Calculated properties

crystal & space group & method & Re ε$_r$ at 633 nm wavelength & ε″(633 nm) \\
\hline
Pd12GaSb3 & P4/mmm & r²SCAN & -4.2 & 35 \\
MgIrAgZn & F-43m & r²SCAN & -10 & 15 \\